Simulation summary

Q: What does TPSS give for Ba3CaO4 (Cmmm)?
A: The hole effective mass (harmonic mean over directions) is 0.939 m0.

Q: What does DFT-PBEsol give for ZnGa4As4S (R3m)?
A: The hole effective mass (harmonic mean over directions) is 0.105 m0.

Q: What does r²SCAN+D3(BJ)-ATM give for Mg2ZnCdPt2O8 (Imm2)?
A: The hole effective mass (harmonic mean over directions) is 1.831 m0.

Q: What does GAM give for a sheet of H3CdSI3 (P1) (thickness 1 layer)?
A: The hole effective mass (harmonic mean over directions) is 1.228 m0.